Computed values

At the r²SCANh level, wurtzite-derived Zn2PN3 shows a unit cell volume (Z = 4) of 249.4 Å³. At the r²SCAN level, monoclinic Cu2B2STe3 [No. 5] shows a unit cell volume of 312.5 Å³ and a number of formula units Z of 2. At the PBE+U level, tetragonal MnNiF4 [No. 115] shows a unit cell volume of 71.40 Å³ and a number of atoms in the cell of 6. According to r²SCAN+SOC, orthorhombic MoIrAl [No. 74] has a unit cell volume (12 atoms) of 175.9 Å³. At the GGA-PBEsol level, Mg4CuAg3Al4 [P2/m] shows a unit cell volume of 207.4 Å³ and a number of formula units Z of 1. At the r²SCAN level, orthorhombic SrNiGe2 [No. 63] shows a unit cell volume of 315.7 Å³ and a number of atoms in the cell of 16. At the r²SCAN level, CdHgZnTe3 [Imm2] shows a unit cell volume (Z = 2) of 396.0 Å³. According to PET-OMat-S (machine-learned potential), tetragonal ZrNbN [No. 129] has a unit cell volume of 87.60 Å³, a number of formula units Z of 2 and a volume per atom of 14.60 Å³. At the r²SCAN level, monoclinic CaAgIn3 [No. 11] shows a unit cell volume (Z = 2) of 248.8 Å³. According to GGA-PBE, hexagonal TaPbSe2 [No. 187] has a unit cell volume of 99.59 Å³ and a number of atoms in the cell of 4. At the HSE06+D3 level, Li2ZrF6 [P-31m] shows a unit cell volume of 97.02 Å³ and a number of atoms in the cell of 9. According to GGA-PBEsol, InAl3As4 [Cm] has a unit cell volume of 385.9 Å³ and a number of formula units Z of 2. According to SevenNet-0 (machine-learned potential), CoNi3Si2 [Pmc21] has a unit cell volume of 130.8 Å³, a number of formula units Z of 2 and a volume per atom of 10.90 Å³. According to r²SCAN, Pa2SnH4 [I4/mcm] has a unit cell volume of 361.5 Å³ and a number of formula units Z of 4. According to GGA-PBE, ZrSe2 [P42/nmc] has a unit cell volume of 146.5 Å³ and a number of atoms in the cell of 6. At the GGA-PBE level, Al2Pd3 [Fmmm] (remark: doubtful: it relaxed to a cell whose proportions differ from the given one's by over 8%) shows a unit cell volume (20 atoms) of 293.8 Å³. At the GGA-PBE level, rhombohedral Nb2SiB [No. 166] shows a unit cell volume (hexagonal axes, Z = 3) of 175.2 Å³ and a volume per atom of 14.60 Å³. At the PBE+U level, orthorhombic Sr4Tm2Fe7O15 [No. 65] shows a unit cell volume (56 atoms) of 763.8 Å³. According to r²SCAN, at 300 K with vibrations, rhombohedral Na2Mg(CO3)2 [No. 148] has a unit cell volume (hexagonal axes) of 350.8 Å³, a number of atoms in the cell of 33 and a volume per atom of 10.63 Å³. According to PBE+U, orthorhombic GdIrC2 [No. 62] has a unit cell volume (Z = 4) of 202.2 Å³. According to r²SCAN+rVV10, trigonal Sn2Sb2Te5 [No. 164] has a unit cell volume of 291.1 Å³ and a number of formula units Z of 1. At the r²SCAN level, triclinic SrMnN2 [No. 2] shows a unit cell volume (8 atoms) of 130.1 Å³. At the r²SCAN+rVV10 level, rhombohedral NaPdF6 [No. 148] shows a unit cell volume (hexagonal axes) of 311.5 Å³, a number of formula units Z of 3 and a volume per atom of 12.98 Å³. According to r²SCAN, hexagonal Sc3NbN4 [No. 194] has a unit cell volume of 176.6 Å³ and a number of atoms in the cell of 16.